Calculated properties

At the HSE06 hybrid DFT level, Co₂Hf₄IrRh (space group Amm2) shows a near-Fermi-level density of states (DOS, window half-width ≈ 0.2 eV) of 0.307 states/eV per atom.
According to HSE06 hybrid DFT, CSnYZr (space group P6₃mc) has a near-Fermi-level density of states (DOS, window half-width ≈ 0.2 eV) of 0.220 states/eV per atom.
At the DFT-LDA level, FeNb₂Zn (space group P4/mmm) shows a near-Fermi-level density of states (DOS, window half-width ≈ 0.2 eV) of 0.848 states/eV per atom and an average v_F of 3.124 10⁵ m/s.
At the TASK level, CuIr₃ (space group Cmmm) ([100] axis strained by +2.4%, remaining dimensions unchanged) shows a near-Fermi-level density of states (DOS, window half-width ≈ 0.2 eV) of 1.407 states/eV per atom and an average v_F of 3.439 10⁵ m/s.
At the TM level, InNiSn (space group F4̄3m) shows a near-Fermi-level density of states (DOS, window half-width ≈ 0.2 eV) of 0.344 states/eV per atom and an average v_F of 9.893 10⁵ m/s.
According to r2SCAN meta-GGA, AsB₄N₂P (space group P3m1) (+0.75% shear deformation between [112̄0] and [0001]) has a near-Fermi-level density of states (DOS, window half-width ≈ 0.2 eV) of 0.041 states/eV per atom, a strain energy E_s of 0.245 meV/atom and a tangential stress of 1.136 GPa.
At the rMS-RPBEl level, Al₂CuGaLa (space group I4mm) shows a near-Fermi-level density of states (DOS, window half-width ≈ 0.2 eV) of 0.279 states/eV per atom.
At the DFT-LDA level, C₃Si₅ (space group P4̄m2) (remark: doubtful) shows a near-Fermi-level density of states (DOS, window half-width ≈ 0.2 eV) of 0.239 states/eV per atom.
At the HSE06 hybrid DFT level, the (110) face of Cu₄PdY₅ (space group P4/mmm) (4.9 Å slab) (remark: doubtful) shows a near-Fermi-level density of states (DOS, window half-width ≈ 0.2 eV) of 0.766 states/eV per atom.
At the HSE06 hybrid DFT level, ordered Rb₀.₅K₀.₅Se₃ (space group C2/m) shows a near-Fermi-level density of states (DOS, window half-width ≈ 0.2 eV) of 0.782 states/eV per atom.
According to HSE06 hybrid DFT, BaRu2BP (space group I4mm) has a near-Fermi-level density of states (DOS, window half-width ≈ 0.2 eV) of 0.115 states/eV per atom.
According to r²SCAN+D3(BJ), 2H-gold (+0.5% [112̄0] uniaxial strain) has a near-Fermi-level density of states (DOS, window half-width ≈ 0.2 eV) of 0.277 states/eV per atom and an average v_F of 13.98 10⁵ m/s.
According to HSE06+D3(BJ), MoSe₄Ti (space group Cm) has a near-Fermi-level density of states (DOS, window half-width ≈ 0.2 eV) of 0.239 states/eV per atom.
At the DFT (PBEsol) level, Ga₂PtRu (space group P4/mmm) shows a near-Fermi-level density of states (DOS, window half-width ≈ 0.2 eV) of 0.293 states/eV per atom, an average v_F of 5.499 10⁵ m/s, an isotropic shear modulus μ (Hill approximation) of 71.51 GPa, an isotropic Young's modulus in the Voigt–Reuss–Hill (VRH) scheme of 193.1 GPa, a C11 of 307.0 GPa and a C12 of 158.6 GPa.
According to DFT-LDA, AlHfPdPt (space group F4̄3m) has a near-Fermi-level density of states (DOS, window half-width ≈ 0.2 eV) of 0.537 states/eV per atom and an average v_F of 5.032 10⁵ m/s.
At the r²SCAN-L level, tungsten monosulfide (WS) (space group P6̄m2) shows a near-Fermi-level density of states (DOS, window half-width ≈ 0.2 eV) of 0.894 states/eV per atom and an average v_F of 5.491 10⁵ m/s.
According to rSCAN, BRh₃Ta (space group Pm3̄m) has a near-Fermi-level density of states (DOS, window half-width ≈ 0.2 eV) of 1.291 states/eV per atom.
According to r2SCAN meta-GGA, dihafnium sulfide (Hf₂S) (space group P3̄m1) has a near-Fermi-level density of states (DOS, window half-width ≈ 0.2 eV) of 0.252 states/eV per atom, an average v_F of 5.342 10⁵ m/s, an isotropic shear modulus μ (Hill approximation) of 68.61 GPa, an isotropic Young's modulus in the Voigt–Reuss–Hill (VRH) scheme of 177.3 GPa, a C11 of 224.3 GPa and a C12 of 94.92 GPa.
According to r2SCAN meta-GGA, PdTiZr (space group P4/nmm) (under biaxial strain of +1.6% in the (001) plane) has a near-Fermi-level density of states (DOS, window half-width ≈ 0.2 eV) of 0.714 states/eV per atom, a strain energy E_s of 2.951 meV/atom and an average in-plane stress (tensile positive) of 2.005 GPa.
According to DFT (PBEsol), the (001) surface of NiCuAl (space group Cmcm) (5.7 Å film) (remark: doubtful) has a near-Fermi-level density of states (DOS, window half-width ≈ 0.2 eV) of 0.444 states/eV per atom.
According to DFT (PBEsol), PtRh₃V₂ (space group Cmmm) (+3% shear deformation between [010] and [001]) has a near-Fermi-level density of states (DOS, window half-width ≈ 0.2 eV) of 0.973 states/eV per atom, a strain energy E_s of 5.577 meV/atom and a tangential stress of 4.451 GPa.
At the optB88-vdW level, CuMgY₂ (space group P4/mmm) shows a near-Fermi-level density of states (DOS, window half-width ≈ 0.2 eV) of 1.056 states/eV per atom and an average v_F of 2.735 10⁵ m/s.
At the DFT-LDA level, Au₂ZnZr (space group Fm3̄m) shows a near-Fermi-level density of states (DOS, window half-width ≈ 0.2 eV) of 0.371 states/eV per atom and an average v_F of 7.040 10⁵ m/s.
At the r²SCAN+D3(BJ)-ATM+SOC level, the (110) face of C₆Ti₃V₂Zr (space group C2/m) (8.7 Å slab) shows a near-Fermi-level density of states (DOS, window half-width ≈ 0.2 eV) of 0.350 states/eV per atom.